1. PdSb2 [Fm-3m]: DFT (r2SCAN) magnetic moment per atom 0.00 μB/atom